Simulation summary

We ran BEEF-vdW on GeMn4SiV2 (P4/mmm, no. 123) and found that its unit cell volume is 93.90 Å³ and its number of formula units Z is 1.
When Gd10S19 (P42/n) is calculated with r2SCAN meta-GGA, the cell volume is 1218 Å³ and the number of formula units Z is 2.
When Co4NbTi5 (P4/mmm, no. 123) is calculated with CHGNet 0.3.0 (machine-learned potential), the unit cell volume is 141.2 Å³, the number of formula units Z is 1 and the volume per atom is 14.12 Å³.
When MgPbZn (P63/mmc, no. 194) is calculated with r2SCAN+SOC, the cell volume V is 131.8 Å³ and the number of atoms in the cell is 6.
We ran r2SCAN+rVV10 on Br7Na3Pu (Cm, no. 8) and found that its conventional cell volume is 699.8 Å³, its number of formula units Z is 2 and its volume per atom is 31.81 Å³.
When CuGa3Ir4 (I4/mmm, no. 139) is calculated with r2SCAN meta-GGA, the conventional cell volume is 216.7 Å³ and the number of atoms in the cell is 16.
When CuNi2Si (Fm-3m, no. 225) is calculated with r2SCAN meta-GGA, the volume of the conventional unit cell is 171.7 Å³ and the number of formula units Z is 4.
When HZO (I41/a, no. 88) is calculated with DFT (PBEsol), the volume of the conventional unit cell (24 atoms) is 262.7 Å³ and the volume per atom is 10.95 Å³.
We ran r2SCAN meta-GGA on AlBaGaO4 (P21, no. 4) and found that its unit cell volume (Z = 4) is 430.1 Å³.
When CuIrMg4 (P4/mmm, no. 123) is calculated with DFT (PBEsol), the cell volume is 101.1 Å³ and the number of atoms in the cell is 6.
We ran rev-vdW-DF2 on Al2As3Ga5N4 (Imm2, no. 44) and found that its conventional cell volume is 440.2 Å³ and its number of atoms in the cell is 28.
We ran r2SCAN meta-GGA on AlCuSeTe (Cc, no. 9) and found that its volume of the conventional unit cell is 390.0 Å³, its number of atoms in the cell is 16 and its volume per atom is 24.37 Å³.